| crystal | space group | system | method | remark | result |
|---|---|---|---|---|---|
| ZnGeAsP | I212121 | at 600 K | r2SCAN | - | third-order force as a percentage of the second-order force for classical thermal displacements 23; percentage share of four-phonon interactions in the scattering of heat-conducting phonons 15; tunnelling contribution as a percentage of thermal conductivity 2 |
| Ba5Ge2Bi | I4/mcm, tetragonal | - | r2SCAN | - | Bi 6s PDOS per atom integrated over occupied states 1.9; band center ε_6s − EF of occupied Bi states -10.52 eV; Bi 6p PDOS per atom integrated over occupied states 4.9; band center ε_6p − EF of occupied Bi states -2.08 eV |
| BaZnCd6 | P4/mmm, tetragonal | - | HSE06 | - | average volume per atom 26.4 Å³/atom |
| SrZrO3 | R-3c, rhombohedral | - | HSE06 | - | calculated VBM–CBM gap 5.25 eV |
| Sc8C3O | R-3m, rhombohedral | - | r2SCAN | - | interband ε2 at 0.5 eV 22; interband ε2 at 0.75 eV 13; interband ε2 at 1 eV 15; interband ε2 at 1.25 eV 17; interband ε2 at 1.5 eV 16; interband ε2 at 2 eV 9.4 |
| C26H22CuN4O10 | P-1, triclinic | - | r2SCAN+rVV10 | - | C44 6.8 GPa; C55 10.0 GPa; C66 6.2 GPa; C14 0.7 GPa; C15 -5.6 GPa; C16 -3.9 GPa |
| TlSbH2Cl8 | P-1, triclinic | - | r2SCAN+rVV10 | - | specific heat cv at 298 K 0.427 J/(g K) |
| BiB2Se6 | P-1, triclinic | - | r2SCAN+rVV10 | - | theoretical density 4.88 g/cm^3; energy relative to competing phases 34 meV per atom; cohesive energy 3.69 eV/atom |
| Ti3TaAl2C2 | P3m1, trigonal | - | r2SCAN, for the best-conducting or the mean polarisation | above a zero of ε1 at 0.80 eV that is too damped to count | lowest plasmon resonance energy (max-conductivity or avg. polarization) 17.34 eV |
| SiSeS | P21/c, monoclinic | - | r2SCAN+rVV10 and r2SCAN | - | centre of the most intense infrared absorption band 378 cm-1; maximum IR mode intensity 353 km/mol; total infrared intensity 961 km/mol; highest longitudinal-optic (LO) polar mode frequency 599 cm-1 |
| Ag3PO4 | I-42m | holes | HSE06+SOC | - | Seebeck coefficient (1e+18 cm⁻³ doping, 900 K) 793 uV/K; Seebeck coefficient (1e+19 cm⁻³ doping, 900 K) 595 uV/K; Seebeck coefficient (1e+20 cm⁻³ doping, 900 K) 397 uV/K; Seebeck coefficient (1e+21 cm⁻³ doping, 900 K) 203 uV/K |
| Cu3ZnV4O14 | P1, triclinic | - | r2SCAN | - | C24 -13.6 GPa; C25 2.3 GPa; C26 -21.5 GPa; C34 -26.8 GPa; C35 -23.7 GPa; C36 -19.1 GPa |
| LiCuP2O6 | C2/c, monoclinic | - | r2SCAN | - | distance to the convex hull 69 meV per atom; cohesive energy 4.98 eV/atom; theoretical density 3.17 g/cm^3 |
| CaLa2Se4 | Cmcm, orthorhombic | - | r2SCAN+rVV10 | - | me* 0.75 m0 |
| NiSb3 | Im-3, cubic | - | r2SCAN | - | calculated VBM–CBM gap 0.00 eV |
| non-crystalline Ge34Sb19Te47 | - | - | r2SCAN+rVV10 | a learned potential made the glass | density (d) 5.649 g/cm^3; tensile modulus 27.7 GPa; mean coordination number ⟨r⟩ 2.97; mean bond distance 2.751 angstrom; formation energy E_f 0.0635 eV/atom |
| Li2CrVO4 | P2/m, monoclinic | - | r2SCAN+U | - | Cr 3d PDOS per atom integrated over occupied states 4.1; band center ε_3d − E_VBM of occupied Cr states -3.21 eV; V 3d PDOS per atom integrated over occupied states 3.2; band center ε_3d − E_VBM of occupied V states -2.68 eV; O 2p PDOS per atom integrated over occupied states 5.1; band center ε_2p − E_VBM of occupied O states -4.50 eV |
| Sc2NiIrIn4 | Amm2, orthorhombic | - | r2SCAN | - | shear modulus G 33.7 GPa; tensile modulus 91.3 GPa; ν 0.35; theoretical density 8.43 g/cm^3; bulk modulus of elasticity 104 GPa; universal anisotropy index (5G_V/GR + KV/KR − 6) 3.0 |
| ZrGeTe3Se | Cmc21, orthorhombic | - | r2SCAN+rVV10 | - | CB effective mass mn* within the layers 0.43 m0; electron density-of-states effective mass 0.82 m0; effective DOS Nc (T = 300 K) 1.9e+19 cm⁻³; energy offset of the second conduction band from the first 0.00 eV; hole eff. mass 0.59 m0; in-plane hole mass 0.48 m0 |
| As2Te2Se | R-3m | - | HSE06 | - | calculated direct gap Eg^dir 0.75 eV |
| BaMo6Te6 | P-6, hexagonal | neutral antisite Te on the Mo sublattice (site 1 of 2), 26-atom cell | r2SCAN | - | average outward displacement of the defect's nearest neighbors 0.154 angstrom; maximum host-atom displacement 0.456 angstrom |
| KMgAs | P4/nmm, tetragonal | - | r2SCAN+rVV10 and r2SCAN | - | centre of the most intense infrared absorption band 227 cm-1; maximum IR mode intensity 483 km/mol; total infrared intensity 661 km/mol; highest longitudinal-optic (LO) polar mode frequency 309 cm-1 |
| C7H7ClN2 | P-1, triclinic | - | r2SCAN+rVV10 | - | dNN(H–N) 1.03 angstrom; dNN(C–H) 1.08 angstrom; dNN(C–N) 1.16 angstrom; dNN(C–C) 1.38 angstrom; dNN(H–Cl) 2.07 angstrom |
| Mg4SnSe2Te3 | R3m | +1% biaxial strain in the (0001) plane | r2SCAN | - | lowest ω_opt(Γ) (< 0 if imaginary) 44.92 cm-1 |